{"compound": "sodalite-type LaB₃C₃", "method": "derived from HSE06 under pressure (with r2SCAN's cells and pressures)", "absolute value of dE_g/d ln V in HSE06 [eV]": 1.24}